Compound; Symmetry; Theory; Result
Ge₂SiC; P3m1, No. 156; PET-OMat-S (machine-learned potential); "unit cell volume 66.84 Å³; number of formula units Z 1; volume per atom 16.71 Å³"
BaY₂Sc₂Ru₂Sn; Cmcm, No. 63; r2SCAN+rVV10; "unit cell volume (Z = 4) 814.4 Å³; volume per atom 25.45 Å³"
B19 WIr; -; DFT-r2SCAN; "unit cell volume 59.80 Å³; number of formula units Z 2"
Na₂ZnSi; Cmcm, No. 63; DFT-r2SCAN; "unit cell volume 361.3 Å³; number of atoms in the cell 16; volume per atom 22.58 Å³"
NbVO₄F₂; P-1, No. 2; r2SCAN+rVV10; "unit cell volume (Z = 2) 195.8 Å³; volume per atom 12.24 Å³"
TiNb7; P4/mmm; DFT-PBEsol; "unit cell volume 138.6 Å³; number of atoms in the cell 8"
Ga5N3As2; C2; DFT-r2SCAN; "unit cell volume (Z = 2) 302.4 Å³; volume per atom 15.12 Å³"
spinel Y₂ZnSe₄; -; r2SCAN+rVV10; "unit cell volume 1486 Å³; number of formula units Z 8"
Ba₂Sr₂Zn; I4/mmm, No. 139; DFT-r2SCAN; "unit cell volume 487.8 Å³; number of atoms in the cell 10; volume per atom 48.78 Å³"
L10 NiPt; -; WC; unit cell volume (2 atoms) 25.85 Å³
Na₂Ni₂F₇; Imma, No. 74; PBE+U; "unit cell volume 556.2 Å³; number of formula units Z 4"
Ba3(BO3)P; P63/mmc; DFT-r2SCAN; "unit cell volume 358.6 Å³; number of formula units Z 2"
PtS₂; R-3m, No. 166; r2SCAN+rVV10; "unit cell volume (hexagonal axes, 18 atoms) 346.9 Å³; volume per atom 19.27 Å³"
PbBi₂(TeO₆)(SeO₄)₂; P-31c, No. 163; r2SCAN+rVV10; "unit cell volume 622.4 Å³; number of formula units Z 2; volume per atom 15.56 Å³"
NaPd₃Tl₆; P6/mmm, No. 191; DFT-r2SCAN; unit cell volume (Z = 1) 239.1 Å³
WAu₅; P-62m, No. 189; EAM (force field); "unit cell volume (6 atoms) 104.1 Å³; volume per atom 17.35 Å³"
HfZrPt₂; Amm2, No. 38; DFT-r2SCAN; unit cell volume (8 atoms) 151.1 Å³
Li₄MgP₂; R-3m, No. 166; DFT-PBEsol; "unit cell volume (hexagonal axes) 391.9 Å³; number of formula units Z 3"
tetragonal YC2; I4/mmm; rev-vdW-DF2; "unit cell volume 82.76 Å³; number of atoms in the cell 6"
CsNaMnTe₂; I-4m2, No. 119; r2SCAN+rVV10; "unit cell volume 347.6 Å³; number of atoms in the cell 10"
Ta₂V₃Mn; R-3m, No. 166; MACE-MPA-0 (machine-learned potential); unit cell volume (hexagonal axes, 18 atoms) 264.7 Å³
Fe2IrTcO8; P2; DFT-r2SCAN; "unit cell volume 123.6 Å³; number of formula units Z 1"
BaSr₃AsBiO; I4mm, No. 107; HISS; "unit cell volume 430.3 Å³; number of atoms in the cell 14"
Ce₂Co₁₂P₇; P-6, No. 174; DFT-r2SCAN; unit cell volume (21 atoms) 253.7 Å³